DFT-PBE run on barium chromate in P2₁/m finished: magnetic moment = 0.00 μB/formula unit
DFT-r2SCAN run on BiRb₃O₄ in R3c finished: magnetic moment per formula unit = 0.00 μB